Formula & Space group & System & Theory & Remark & Surface energy per unit area [J m-2] \\
\hline
Ba3CrS5 & P63/mcm & (0001) surface & r²SCAN & - & 0.65 \\
Y3Cu9Al2 & Immm & (123) surface & r²SCAN & - & 1.34 \\
YPt₈Cu₄ & I4/mmm, #139 & (110) surface plane & r²SCAN & - & 1.65 \\
ScFe₂Si₂ & Pbcm, #57 & (011) surface plane & r²SCAN & - & 1.89 \\
LaNiGe₂ & Cmcm, #63 & (001) surface plane, 6.3 Å film & PET-OMat-S (machine-learned potential) & - & 1.06 \\
ordered Hf₀.₅Zr₀.₅O₂ & I4̄m2, #119 & (100) surface plane & r²SCAN & - & 1.13 \\
YB & Pnma & (100) surface, ending in Y over Y and 2 B & r²SCAN & - & 1.46 \\
PrIrAl₄Si₂ & P4/mmm, #123 & (100) surface plane & r²SCAN & - & 1.18 \\
CsGaBr4 & Pnma & (210) surface & r²SCAN & - & 0.07 \\
Sc₅Zr₂S₈ & I4/mmm, #139 & (110) surface plane & r2SCAN+rVV10 & - & 0.83 \\
LiZr2N3 & Cmcm & (110) surface & r²SCAN & - & 1.16 \\
V9Mn8Fe2 & I4/mmm & (114) surface & r²SCAN & - & 2.45 \\
Y₈IrZn₂ & C2/m, #12 & (100) surface plane, 8.4 Å film & r²SCAN & - & 1.23 \\
chalcopyrite CdSiP₂ & - & (110) surface plane & r2SCAN+rVV10 & - & 0.95 \\
Li₂Ag₄Te₃ & P3̄m1, #164 & (011̄2) surface plane & r2SCAN+D4 & - & 0.33 \\
Hf₆ON₂ & P3̄1m, #162 & (112̄2) surface plane & r²SCAN & - & 2.37 \\
CaHfIr₂ & Fm3̄m, #225 & (111) surface plane & r²SCAN & - & 1.76 \\
cubic Mg₃Sb₂ & - & (110) surface plane & r²SCAN & - & 0.54 \\
PbMg₄Ti₅O₁₆ & Cm, #8 & (112̄) surface plane & r²SCAN & may be polar & 1.05 \\
Cu₂ZnSiTe₃S & Cm, #8 & (001) surface plane & r²SCAN & - & 0.39 \\
β-Gd₂B₄O₉ & - & (101̄) surface plane & r²SCAN & - & 0.82 \\
Ca₂Au₂Pb & P4/mbm, #127 & (211) surface plane & r²SCAN & - & 0.70 \\
FeRu & P6̄m2, #187 & (0001) surface plane & r²SCAN & - & 2.44 \\
SrHgCl₄ & I4₁/a, #88 & (103) surface plane & r²SCAN & - & 0.25 \\
eta-AuSn₄ & Ccce, #68 & (010) surface plane, outermost layer 2 Sn, subsurface Au & r²SCAN & - & 0.42 \\
NbRuB & Pmma & (101) surface & r²SCAN & - & 3.19 \\
Cs₂WS₄ & Pnma, #62 & (100) surface plane, outermost layer CsS₂, subsurface S, half a plane of W and CsS & r2SCAN+rVV10 & - & 0.33 \\
YCo₃ & Cmcm, #63 & (001) surface plane & r²SCAN & - & 1.56 \\
wurtzite AlN & P6₃mc, #186 & (112̄0) surface plane & r2SCAN+rVV10 & - & 2.71 \\
ordered Mg₀.₂Hg₀.₈Te & I4̄m2, #119 & (100) surface plane, outermost layer MgHg₄Te₅, subsurface MgHg₄Te₅ & r2SCAN+rVV10 & - & 0.30 \\
Sr₆Ca₂YO₉ & P3̄1m, #162 & (21̄1̄2) surface plane & r2SCAN+rVV10 & - & 0.62 \\
MoZn₆ & Fm3̄m, #225 & (110) surface plane, outermost layer half a plane of Zn, subsurface MoZn₂ & r²SCAN & - & 1.56 \\